Calculated properties

| compound | symmetry | functional | result |
|---|---|---|---|
| Cu1 Gd1 Mg8 | C2/m, no. 12 | DFT (r2SCAN) | ρ 3.05 g/cm^3; atomization energy per atom 2.19 eV/atom; density of states at the Fermi energy 0.46 per eV per atom |
| cubic perovskite KMgF$_{3}$ | - | DFT (LDA) | calculated E$_{g}$^dir 7.761 eV |
| Al1 Na1 S4 Si1 | I$\bar{4}$, no. 82 | DFT (r2SCAN) | net magnetic moment μ 0.00 μB/atom |
| B2NP | I-42d | DFT-PBEsol | static k value 9.1 |